DFT results

* RbSb (P2₁2₁2₁): r2SCAN+rVV10 volume of the conventional unit cell (16 atoms) 669.6 Å³
* Sb (antimony) (I4₁/amd): r2SCAN volume of the conventional unit cell (4 atoms) 116.6 Å³
* Ag₃Al (Cmmm): vdW-DF-cx volume of the conventional unit cell 131.3 Å³, number of atoms in the cell 8
* Ti2CoAl4 (Cm): HSE06 volume of the conventional unit cell (14 atoms) 207.6 Å³
* CaO₂Pb (Pmma): revPBE+D3(BJ) volume of the conventional unit cell (Z = 2) 129.2 Å³, volume per atom 16.14 Å³
* wurtzite gallium(III) arsenide (P6₃mc): r2SCAN volume of the conventional unit cell (4 atoms) 91.01 Å³
* Al₃CuIrNi (P4mm): PBEsol volume of the conventional unit cell (Z = 1) 75.91 Å³
* Cu₄FeS₄ (I4̄2m): MACE-MPA-0 (machine-learned potential) volume of the conventional unit cell 301.2 Å³, number of atoms in the cell 18
* rock-salt LiBr (Fm-3m): r2SCAN volume of the conventional unit cell 164.6 Å³, number of formula units Z 4, volume per atom 20.58 Å³
* CoEu₂MoO₆ (Immm): PBE+U volume of the conventional unit cell 253.8 Å³, number of atoms in the cell 20, volume per atom 12.69 Å³
* K2Sb4S7 (C2/c): HSE06+D3 volume of the conventional unit cell 1316 Å³, number of atoms in the cell 52
* Ge₄Si₃Sn₃ (Cm): GFN1-xTB (tight binding) volume of the conventional unit cell (20 atoms) 517.0 Å³